Calculated properties

At the PET-OMAD-S (machine-learned potential) level, ilmenite-type lithium niobate shows a volume of the conventional unit cell (hexagonal axes) of 330.8 Å³ and a number of formula units Z of 6.

At the PET-OMat-S (machine-learned potential) level, PtFe3SiS2 (R-3m, no. 166) (remark: doubtful: it relaxed to a cell whose proportions differ from the given one's by over 8%) shows a volume of the conventional unit cell (hexagonal axes) of 281.2 Å³, a number of formula units Z of 3 and a volume per atom of 13.39 Å³.

According to Stillinger-Weber (force field), Zn2HgS3 (P3m1, no. 156) has a volume of the conventional unit cell of 257.8 Å³ and a number of formula units Z of 2.

At the DFT (PBEsol) level, ordered PtGe0.5Si0.5 (Pmc21, no. 26) shows a volume of the conventional unit cell (8 atoms) of 124.7 Å³.

According to DFT (r2SCAN), Ca3AgAl3Sn2 (P-62m) has a volume of the conventional unit cell of 210.4 Å³ and a number of formula units Z of 1.

At the r²SCAN+rVV10 level, Y4C4I3 (C2/m, no. 12) shows a volume of the conventional unit cell of 500.1 Å³, a number of formula units Z of 2 and a volume per atom of 22.73 Å³.

At the HSE12s level, Cs2Hg3Ti2S8 (P-1, no. 2) shows a volume of the conventional unit cell (15 atoms) of 444.9 Å³.

At the DFT (PBEsol) level, ordered Sr0.5Ca0.5SiN (P21/m, no. 11) shows a volume of the conventional unit cell of 194.7 Å³, a number of atoms in the cell of 12 and a volume per atom of 16.22 Å³.

At the MS-PBEl level, SrAuAs (P-6m2, no. 187) shows a volume of the conventional unit cell of 76.14 Å³, a number of atoms in the cell of 3 and a volume per atom of 25.38 Å³.

At the r²SCAN+rVV10 level, In2AlAsSe3 (P2221, no. 17) shows a volume of the conventional unit cell (Z = 2) of 383.0 Å³.

At the DFT (r2SCAN) level, ZrPt2Ag (P4/mmm, no. 123) shows a volume of the conventional unit cell (Z = 1) of 68.91 Å³.

At the DFT (PBE) level, CsYZnTe3 (Cmcm, no. 63) shows a volume of the conventional unit cell of 903.2 Å³ and a number of formula units Z of 4.

At the PET-OMat-S (machine-learned potential) level, BeHg5Te6 (P3m1, no. 156) shows a volume of the conventional unit cell of 414.2 Å³, a number of formula units Z of 1 and a volume per atom of 34.52 Å³.

At the PET-MAD-S 1.6 (machine-learned potential) level, HgMg3S3Te (R3m, no. 160) shows a volume of the conventional unit cell (hexagonal axes) of 617.4 Å³ and a number of formula units Z of 3.

According to DFT (r2SCAN), TaOs (Pm-3m) has a volume of the conventional unit cell of 31.84 Å³ and a number of atoms in the cell of 2.

At the DFT-LDA level, Zr3S2Se4 (P-3m1, no. 164) shows a volume of the conventional unit cell of 205.2 Å³ and a number of atoms in the cell of 9.

At the AM05 level, WMoN (R3m, no. 160) shows a volume of the conventional unit cell (hexagonal axes, 9 atoms) of 106.6 Å³.

According to DFT (r2SCAN), orthorhombic iron disilicide has a volume of the conventional unit cell of 586.6 Å³ and a number of formula units Z of 16.

According to r²SCAN+rVV10, Cu2BeGeTe4 (I-4, no. 82) has a volume of the conventional unit cell of 403.7 Å³ and a number of atoms in the cell of 16.

According to DFT (PBE), Ba3Si4 (Immm, no. 71) has a volume of the conventional unit cell (14 atoms) of 399.8 Å³.

At the DFT (PBEsol) level, TaOs2In (Fm-3m, no. 225) shows a volume of the conventional unit cell (16 atoms) of 255.5 Å³.

At the r²SCAN+rVV10 level, PtHfTeSe6 (P3m1, no. 156) shows a volume of the conventional unit cell (72 atoms) of 1755 Å³.

At the DFT (r2SCAN) level, bismuth platinate pyrochlore shows a volume of the conventional unit cell of 1133 Å³ and a number of formula units Z of 8.

At the DFT (r2SCAN) level, Zr5GeSb3 (P63/mcm, no. 193) shows a volume of the conventional unit cell of 381.6 Å³ and a number of atoms in the cell of 18.